Calculations on SnAgAuPd2 [P3m1, trigonal] with r²SCAN yield a mean atomic volume of 18.9 Å³ per atom.

Calculations on ordered Ba0.5Ca0.5Ge2 [P6/mmm, hexagonal] (wavelength: 800, thickness: 10) with GGA-PBEsol yield a smallest eigenvalue of the plasma frequency tensor of 2.85 eV, a reflectance at 800 nm of 56 %, a −Re(ε)/Im(ε) at a wavelength of 800 nm of 0.31, a CIE 1976 lightness (L*) of 78, a red–green coordinate a* of 0.00 and a CIELAB yellow-blue coordinate b* of 7.